{"formula": "Nb6IrAu", "sg": "Pm-3", "xc": "r2SCAN", "interband contribution to ε_2 at 0.5 eV": 130, "interband contribution to ε_2 at 0.75 eV": 76, "interband contribution to ε_2 at 1 eV": 67, "interband contribution to ε_2 at 1.25 eV": 55, "interband contribution to ε_2 at 1.5 eV": 48, "interband contribution to ε_2 at 2 eV": 33}
{"formula": "Ca2Zn2In3", "sg": "Cmcm", "xc": "r2SCAN", "interband contribution to ε_2 at 3 eV": 10, "interband contribution to ε_2 at 5 eV": 4.9}
{"formula": "Fe6RhIr", "sg": "P4/mmm", "xc": "r2SCAN", "interband contribution to ε_2 at 0.5 eV": 53, "interband contribution to ε_2 at 0.75 eV": 56, "interband contribution to ε_2 at 1 eV": 33, "interband contribution to ε_2 at 1.25 eV": 33, "interband contribution to ε_2 at 1.5 eV": 29, "interband contribution to ε_2 at 2 eV": 24}
{"formula": "Ta4C3", "sg": "R3m", "xc": "r2SCAN", "interband contribution to ε_2 at 0.5 eV": 53, "interband contribution to ε_2 at 0.75 eV": 69, "interband contribution to ε_2 at 1 eV": 37, "interband contribution to ε_2 at 1.25 eV": 35, "interband contribution to ε_2 at 1.5 eV": 30, "interband contribution to ε_2 at 2 eV": 24}
{"formula": "CaIn6Sn5", "sg": "Immm", "xc": "r2SCAN", "interband contribution to ε_2 at 0.5 eV": 204, "interband contribution to ε_2 at 0.75 eV": 106, "interband contribution to ε_2 at 1 eV": 80, "interband contribution to ε_2 at 1.25 eV": 57, "interband contribution to ε_2 at 1.5 eV": 47, "interband contribution to ε_2 at 2 eV": 28}
{"formula": "Zr6NbBi2", "sg": "P-62m", "xc": "r2SCAN", "interband contribution to ε_2 at 3 eV": 16, "interband contribution to ε_2 at 5 eV": 12}
{"formula": "Ti4Sb3", "sg": "I-43d", "xc": "r2SCAN", "interband contribution to ε_2 at 3 eV": 13, "interband contribution to ε_2 at 5 eV": 9.2}
{"formula": "TiRhZn2", "sg": "Pmmn", "xc": "r2SCAN", "interband contribution to ε_2 at 0.5 eV": 17, "interband contribution to ε_2 at 0.75 eV": 18, "interband contribution to ε_2 at 1 eV": 32, "interband contribution to ε_2 at 1.25 eV": 37, "interband contribution to ε_2 at 1.5 eV": 37, "interband contribution to ε_2 at 2 eV": 20}
{"formula": "SmRhSn", "sg": "P-62m", "xc": "r2SCAN", "interband contribution to ε_2 at 0.5 eV": 38, "interband contribution to ε_2 at 0.75 eV": 16, "interband contribution to ε_2 at 1 eV": 18, "interband contribution to ε_2 at 1.25 eV": 16, "interband contribution to ε_2 at 1.5 eV": 21, "interband contribution to ε_2 at 2 eV": 20}
{"formula": "NbPtGa", "sg": "P-6m2", "xc": "r2SCAN", "interband contribution to ε_2 at 0.5 eV": 63, "interband contribution to ε_2 at 0.75 eV": 58, "interband contribution to ε_2 at 1 eV": 33, "interband contribution to ε_2 at 1.25 eV": 35, "interband contribution to ε_2 at 1.5 eV": 36, "interband contribution to ε_2 at 2 eV": 22}
{"formula": "Zn2Ga4Sn", "sg": "C2/m", "xc": "r2SCAN", "interband contribution to ε_2 at 3 eV": 7.8, "interband contribution to ε_2 at 5 eV": 1.6}
{"formula": "InTaSe2", "sg": "P-6m2", "xc": "r2SCAN", "interband contribution to ε_2 at 0.5 eV": 31, "interband contribution to ε_2 at 0.75 eV": 34, "interband contribution to ε_2 at 1 eV": 12, "interband contribution to ε_2 at 1.25 eV": 5.4, "interband contribution to ε_2 at 1.5 eV": 10, "interband contribution to ε_2 at 2 eV": 7.0}
{"formula": "La4Pd2Cu5", "sg": "P2/m", "xc": "r2SCAN", "interband contribution to ε_2 at 3 eV": 12, "interband contribution to ε_2 at 5 eV": 6.2}
{"formula": "Ti5Ru4Ir", "sg": "P4/mmm", "xc": "r2SCAN", "interband contribution to ε_2 at 3 eV": 28, "interband contribution to ε_2 at 5 eV": 14}
{"formula": "Sr3Pt2Ga3", "sg": "Cmcm", "xc": "r2SCAN", "interband contribution to ε_2 at 3 eV": 8.3, "interband contribution to ε_2 at 5 eV": 5.4}
{"formula": "ordered LaIn0.5Al2.5", "sg": "Amm2", "xc": "r2SCAN", "interband contribution to ε_2 at 3 eV": 13, "interband contribution to ε_2 at 5 eV": 9.5}
{"formula": "La5S7", "sg": "C2/m", "xc": "r²SCAN+rVV10", "interband contribution to ε_2 at 0.5 eV": 2.8, "interband contribution to ε_2 at 0.75 eV": 5.0, "interband contribution to ε_2 at 1 eV": 3.3, "interband contribution to ε_2 at 1.25 eV": 2.0, "interband contribution to ε_2 at 1.5 eV": 0.60, "interband contribution to ε_2 at 2 eV": 0.43}
{"formula": "Mn3Fe3Ge2", "sg": "P-6m2", "xc": "r2SCAN", "interband contribution to ε_2 at 0.5 eV": 59, "interband contribution to ε_2 at 0.75 eV": 46, "interband contribution to ε_2 at 1 eV": 37, "interband contribution to ε_2 at 1.25 eV": 30, "interband contribution to ε_2 at 1.5 eV": 26, "interband contribution to ε_2 at 2 eV": 23}
{"formula": "Hf2NbSi2", "sg": "P4/mbm", "xc": "r2SCAN", "interband contribution to ε_2 at 3 eV": 15, "interband contribution to ε_2 at 5 eV": 11}
{"formula": "Hf3Rh2C2", "sg": "I4/mmm", "xc": "r2SCAN", "interband contribution to ε_2 at 3 eV": 13, "interband contribution to ε_2 at 5 eV": 12}
{"formula": "BaCo6As4", "sg": "I4/mmm", "xc": "r2SCAN", "interband contribution to ε_2 at 3 eV": 9.0, "interband contribution to ε_2 at 5 eV": 7.3}
{"formula": "La2Ni3Zn", "sg": "Fmmm", "xc": "r2SCAN", "interband contribution to ε_2 at 0.5 eV": 57, "interband contribution to ε_2 at 0.75 eV": 39, "interband contribution to ε_2 at 1 eV": 32, "interband contribution to ε_2 at 1.25 eV": 33, "interband contribution to ε_2 at 1.5 eV": 29, "interband contribution to ε_2 at 2 eV": 24}
{"formula": "Hf2InC MAX phase", "sg": "P63/mmc", "xc": "r2SCAN", "interband contribution to ε_2 at 0.5 eV": 18, "interband contribution to ε_2 at 0.75 eV": 20, "interband contribution to ε_2 at 1 eV": 23, "interband contribution to ε_2 at 1.25 eV": 19, "interband contribution to ε_2 at 1.5 eV": 17, "interband contribution to ε_2 at 2 eV": 17}
{"formula": "Sr2Pd3AuSb4", "sg": "P-4m2", "xc": "r2SCAN", "interband contribution to ε_2 at 3 eV": 8.0, "interband contribution to ε_2 at 5 eV": 7.9}
{"formula": "Ba2PtZn6", "sg": "P-3m1", "xc": "r2SCAN", "interband contribution to ε_2 at 0.5 eV": 80, "interband contribution to ε_2 at 0.75 eV": 48, "interband contribution to ε_2 at 1 eV": 32, "interband contribution to ε_2 at 1.25 eV": 21, "interband contribution to ε_2 at 1.5 eV": 22, "interband contribution to ε_2 at 2 eV": 16}
{"formula": "Ca4Au5In", "sg": "P4/mmm", "xc": "r2SCAN", "interband contribution to ε_2 at 0.5 eV": 68, "interband contribution to ε_2 at 0.75 eV": 52, "interband contribution to ε_2 at 1 eV": 27, "interband contribution to ε_2 at 1.25 eV": 16, "interband contribution to ε_2 at 1.5 eV": 11, "interband contribution to ε_2 at 2 eV": 9.2}
{"formula": "Ca2Ag2Si", "sg": "C2/c", "xc": "r2SCAN", "interband contribution to ε_2 at 0.5 eV": 27, "interband contribution to ε_2 at 0.75 eV": 29, "interband contribution to ε_2 at 1 eV": 39, "interband contribution to ε_2 at 1.25 eV": 36, "interband contribution to ε_2 at 1.5 eV": 31, "interband contribution to ε_2 at 2 eV": 18}
{"formula": "ordered Ta0.5Nb0.5Pd", "sg": "Pmmm", "xc": "r2SCAN", "interband contribution to ε_2 at 3 eV": 13, "interband contribution to ε_2 at 5 eV": 13}
{"formula": "GdRhIn", "sg": "P-62m", "xc": "r2SCAN", "interband contribution to ε_2 at 3 eV": 14, "interband contribution to ε_2 at 5 eV": 6.8}
{"formula": "CaZn11Ga", "sg": "C2/m", "xc": "r2SCAN", "interband contribution to ε_2 at 3 eV": 13, "interband contribution to ε_2 at 5 eV": 3.3}
{"formula": "Zr3CuZn2", "sg": "P4/mmm", "xc": "r2SCAN", "interband contribution to ε_2 at 0.5 eV": 45, "interband contribution to ε_2 at 0.75 eV": 36, "interband contribution to ε_2 at 1 eV": 33, "interband contribution to ε_2 at 1.25 eV": 27, "interband contribution to ε_2 at 1.5 eV": 24, "interband contribution to ε_2 at 2 eV": 23}
{"formula": "Ti4AgGa5", "sg": "P4/mmm", "xc": "r2SCAN", "interband contribution to ε_2 at 0.5 eV": 34, "interband contribution to ε_2 at 0.75 eV": 25, "interband contribution to ε_2 at 1 eV": 23, "interband contribution to ε_2 at 1.25 eV": 26, "interband contribution to ε_2 at 1.5 eV": 24, "interband contribution to ε_2 at 2 eV": 18}